First-principles data

According to r2SCAN meta-GGA, Cu6CdAl8ThO24 (Pm-3) has a magnetic moment of 0.00 μB/formula unit.
According to rev-vdW-DF2, VPt2Se3Te3 (Cm) (remark: another spin order may be lower) has a magnetic moment of 1.55 μB/formula unit.
According to r2SCAN+rVV10, In2ZrBr6 (I4/m) has a magnetic moment of 0.00 μB/formula unit.
At the DFT (PBEsol) level, the iron gallium oxide FeGaO4 (P2_1/c) (remark: not the ground state) shows a magnetic moment of 3.00 μB/formula unit.
At the r2SCAN+rVV10 level, BBaHgO3 (C2/m) shows a magnetic moment of 0.00 μB/formula unit.
At the r2SCAN+rVV10 level, the thallium ruthenium bromide Tl3RuBr7 (P1) shows a magnetic moment of 0.00 μB/formula unit.
According to DFT (PBEsol), intermetallic Ni2Ag3 (P-3m1) has a magnetic moment of 0.28 μB/formula unit.
At the r2SCAN0 level, the thorium sulfide Th2S3 (Pnma) shows a magnetic moment of 0.00 μB/formula unit.
According to r2SCAN meta-GGA, O3-NaO2Sc (R-3m) has a magnetic moment of 0.00 μB/formula unit.
According to r2SCAN meta-GGA, the magnesium cobalt rhodium nitride MgCoRh2N (P4/mmm) has a magnetic moment of 0.00 μB/formula unit.
According to RPBE, the sodium ruthenium oxide NaRuO2 (R-3m) has a magnetic moment of 1.0 μB/formula unit.
At the r2SCAN+rVV10 level, the scandium hafnium nitride Sc2Hf3N6 (R-3m) shows a magnetic moment of 0.00 μB/formula unit.